DFT results

HSEsol predicts that AgInSe2 (space group R-3m) (-0.75% uniaxial strain along [1-100]) has an E(ε) − E(0) of 0.259 meV/atom and a uniaxial stress (+ tensile, − compressive) of -0.622 GPa.
r2SCAN+D3(BJ) predicts that Zr2Sn3Se10 (space group C2/m) (+0.8% axial strain in the [010] direction) has an E(ε) − E(0) of 0.524 meV/atom and a uniaxial stress (+ tensile, − compressive) of 0.827 GPa.
DFT-PBEsol predicts that BaPbHf2O6 (space group Pmm2) (under +2.25% shear between [001] and [010]) has an E(ε) − E(0) of 1.567 meV/atom and a shear component of the stress tensor of 1.578 GPa.
DFT-r2SCAN gives zinc-blende ZnS (space group F-43m) (+1% biaxial strain in the (111) plane) an E(ε) − E(0) of 1.749 meV/atom and a direction-averaged in-plane stress σip (positive for tension) of 1.542 GPa.
DFT-PBEsol gives magnesium acetylide (space group P4_2/mnm) (-0.5% isotropic strain within the (001) plane) an E(ε) − E(0) of 0.498 meV/atom and a direction-averaged in-plane stress σip (positive for tension) of -1.224 GPa.
PET-OMat-S (machine-learned potential) gives Fe3PtPd2Ni2 (space group Amm2) (+0.5% isotropic strain within the (010) plane) an E(ε) − E(0) of 0.414 meV/atom and a direction-averaged in-plane stress σip (positive for tension) of 0.993 GPa.
DFT-r2SCAN gives CsSiS3 (space group P-1) (-0.75% axial strain in the [100] direction) an E(ε) − E(0) of 0.404 meV/atom and a uniaxial stress (+ tensile, − compressive) of -0.603 GPa.
DFT-r2SCAN predicts that FrAgSnCl2F4 (space group C2) (+1.6% biaxial strain in the (001) plane, other dimensions held) has an E(ε) − E(0) of 1.769 meV/atom and a direction-averaged in-plane stress σip (positive for tension) of 0.660 GPa.
PET-OMAD-S (machine-learned potential) predicts that alpha-magnesium pyrovanadate (-3% axial strain in the [010] direction) has an E(ε) − E(0) of 4.501 meV/atom and a uniaxial stress (+ tensile, − compressive) of -4.124 GPa.
MACE-MPA-0 (machine-learned potential) gives CaMgSeS (space group Amm2) (uniaxial ε_[010] = -3.6%, ε⊥ = 0) an E(ε) − E(0) of 8.040 meV/atom and a uniaxial stress (+ tensile, − compressive) of -3.045 GPa.
AM05 predicts that scandium niobate (space group Cmc2_1) (+0.8% isotropic strain within the (001) plane) has an E(ε) − E(0) of 1.452 meV/atom and a direction-averaged in-plane stress σip (positive for tension) of 2.264 GPa.
Tersoff (force field) gives ZnO (space group P63mc) (+1% biaxial strain in the (11-20) plane, other dimensions held) an E(ε) − E(0) of 2.376 meV/atom and a direction-averaged in-plane stress σip (positive for tension) of 3.190 GPa.
CHGNet 0.3.0 (machine-learned potential) gives zinc-blende AlAs (space group F-43m) (+1.5% uniaxial strain along [110]) an E(ε) − E(0) of 0.427 meV/atom and a uniaxial stress (+ tensile, − compressive) of 0.507 GPa.
DFT-r2SCAN gives Cu4ZrS4 (space group I-42m) (+1.6% isotropic strain within the (110) plane) an E(ε) − E(0) of 4.057 meV/atom and a direction-averaged in-plane stress σip (positive for tension) of 2.154 GPa.
MACE-MPA-0 (machine-learned potential) predicts that ScAg3As2O8 (space group C2/m) (+0.8% isotropic strain within the (100) plane) has an E(ε) − E(0) of 0.587 meV/atom and a direction-averaged in-plane stress σip (positive for tension) of 0.823 GPa.
rigid-ion Morse (force field) gives Mg2GeO4 (space group Fd-3m) (+2% biaxial strain in the (001) plane) an E(ε) − E(0) of 6.245 meV/atom and a direction-averaged in-plane stress σip (positive for tension) of 4.661 GPa.
MACE-MPA-0 (machine-learned potential) predicts that MgCdPd3Si (space group R3m) (+0.8% uniaxial strain along [1-100]) has an E(ε) − E(0) of 0.424 meV/atom and a uniaxial stress (+ tensile, − compressive) of 1.029 GPa.
SG4 predicts that GaAlS2Se (space group Cm) (+0.5% biaxial strain in the (100) plane) has an E(ε) − E(0) of 0.213 meV/atom and a direction-averaged in-plane stress σip (positive for tension) of 0.422 GPa.
rVV10 gives LaIBr2 (space group Cmc2_1) (+1% axial strain in the [100] direction) an E(ε) − E(0) of 0.478 meV/atom and a uniaxial stress (+ tensile, − compressive) of 0.439 GPa.
DFT-PBEsol predicts that K2AgIrCl6 (space group P-3m1) (-0.5% axial strain in the [1-100] direction) has an E(ε) − E(0) of 0.045 meV/atom and a uniaxial stress (+ tensile, − compressive) of -0.106 GPa.
GFN1-xTB (tight binding) gives GaAl6NAs6 (space group Cm) (+2.4% axial strain in the [100] direction) an E(ε) − E(0) of 1.817 meV/atom and a uniaxial stress (+ tensile, − compressive) of 1.257 GPa.
PET-OMat-S (machine-learned potential) predicts that Pt2Al3 (space group P-3m1) (+1.2% axial strain in the [0001] direction) has an E(ε) − E(0) of 1.515 meV/atom and a uniaxial stress (+ tensile, − compressive) of 2.452 GPa.
DFT-r2SCAN gives Pb3Sn2S4Se (space group R3m) (+1.6% biaxial strain in the (0001) plane) an E(ε) − E(0) of 2.805 meV/atom and a direction-averaged in-plane stress σip (positive for tension) of 1.162 GPa.
PET-OMat-S (machine-learned potential) predicts that Mg3VO4 (space group P2/c) (-2.4% isotropic strain within the (100) plane) has an E(ε) − E(0) of 12.75 meV/atom and a direction-averaged in-plane stress σip (positive for tension) of -8.800 GPa.